Calculated properties

With r²SCAN, we obtain for Fe2Ni2Ir (space group C2/m) an E above hull of 76 meV per atom, a cohesion energy of 5.23 eV per atom, a D(EF) of 0.56 per eV per atom, an unenhanced Sommerfeld coefficient γ of 6.55 mJ/(mol K²), a crystal density of 11.61 g/cm3 and a ΔHf (incl. SOC) of -0.083 eV per atom.

With r2SCAN+rVV10, we obtain for EuBi2 (space group I41/amd) an E above hull of 9 meV per atom, a cohesion energy of 3.25 eV per atom, a D(EF) of 0.47 per eV per atom, an unenhanced Sommerfeld coefficient γ of 3.33 mJ/(mol K²), a crystal density of 10.1 g/cm3 and a ΔHf (incl. SOC) of -0.762 eV per atom.